DFT results

Task: estimate the DFT (r2SCAN) result for Zr$_{6}$IrP$_{2}$ (P$\bar{6}$2m).
Answer: lightness (L*) 80, color coordinate a* -1, b* value 4 and chroma in the CIE L*a*b* colour space 4

Task: estimate the DFT (r2SCAN) result for Sc$_{2}$RuGa$_{3}$ (P6$_{3}$/mmc).
Answer: unscreened plasma energy of the conduction electrons 2.24 eV, lowest bare plasma energy over all polarisations 2.13 eV, position of the lowest plasmon resonance 15.65 eV, solar absorptivity of the opaque material 46 %, fraction of daylight transmitted by a 10-nm-thick film 21 % and spectral extent of optical hyperbolicity 0.00 eV

Task: estimate the r2SCAN+rVV10 result for the hexagonal CdS(0001)A/cubic Na$_{2}$Se(111) interface.
Answer: ideal work of separation 0.70 J/m2, shortest nearest-neighbor distance across the interface 2.75 Å and interfacial dipole energy 1.82 eV

Q: What does WC give for SrZnPdGe$_{2}$ (I$\bar{4}$m2)?
A: The average volume per atom is 19.6 Å³ per atom.

Q: What does DFT (LDA) give for BaLaCuS$_{3}$ (Cmcm) (remark: doubtful: it includes the strain energy of another functional's geometry)?
A: The formation energy per atom is -1.83 eV per atom.

Q: What does r2SCAN+rVV10 give for P4mm BaTiO3(100) on P63/mmc WSe2(0001)?
A: The ideal work of separation is 0.519 J/m2 and the shortest nearest-neighbor distance across the interface is 2.96 Å.

Task: estimate the r2SCAN+rVV10 result for Sr$_{2}$OSe (P4/nmm).
Answer: valence-band hole effective mass within the ab plane 6.4 m0 and m$_{h}$* (∥ c) 0.41 m0

Task: estimate the DFT (r2SCAN) result for 119Sn Mössbauer spectroscopy of La$_{2}$ScRhPd$_{2}$Sn$_{3}$ (Amm2).
Answer: ⟨δ⟩ relative to CaSnO$_{3}$ or SnO$_{2}$ 1.75 mm/s

Task: estimate the DFT-PBEsol result for Ba2PtCuN (P4/mmm) (remark: without LO-TO splitting).
Answer: highest phonon wavenumber at q = 0 (without LO–TO splitting) 827 cm⁻¹

Task: estimate the DFT (r2SCAN) result for Ta$_{2}$Ni$_{3}$Rh (R$\bar{3}$m).
Answer: formation energy per atom -0.27 eV per atom

Q: What does DFT (r2SCAN) give for Tb5Tl3 (P63/mcm)?
A: The maximum ρλ over the transport axes is 41.3 ×10⁻¹⁶ Ω m².

Q: What does DFT (r2SCAN) give for rubidium tetracyanoplatinate (Imma)?
A: The Pugh's ratio B/G is 3.11, the compressional wave velocity is 2.82 km s⁻¹, the transverse wave speed c$_{T}$ is 1.34 km s⁻¹, the average sound velocity is 1.50 km s⁻¹, the θ$_{Debye}$ is 162 K and the κ$_{L}$,min is 0.40 W/m-K.